Computed values

formula	space group	method	result
Y3Nb6C8	No. 162	r2SCAN meta-GGA	unit cell volume (34 atoms) 451.9 Å³; volume per atom 13.29 Å³
NiNb2O6	Pbcn	r2SCAN+U+rVV10	volume of the conventional unit cell 399.2 Å³; number of atoms in the cell 36